Computed values

| Crystal | Symmetry | System | Functional | Energy of adsorption of CO from the D4-corrected HSE06 hybrid functional [eV] |
|---|---|---|---|---|
| Ge3Ni2O8 | C2/m, monoclinic | (001)-oriented surface | the study of adsorption in HSE06+D4 (starting from r2SCAN's structures) | -0.16 |
| Br8SnTl6 | R-3, rhombohedral | (0001)-oriented surface | the study of adsorption in HSE06+D4 (starting from r2SCAN+rVV10's structures) | -0.19 |